1. Cu2AlBSe4 (I-4): an optimally tuned hybrid (PBE-based, with a spin-orbit correction) calculated difference between the minimum direct gap and the fundamental gap with the optimally tuned hybrid functional 0.00 eV